## La$_3$Mn$_2$Si$_2$N$_3$ (I4/mmm)
r²SCAN results
cell volume V: 333.8 Å³
number of formula units Z: 2

## CaAgCuSi$_2$ (I$\bar{4}$m2)
r²SCAN+SOC results
cell volume V (10 atoms): 175.8 Å³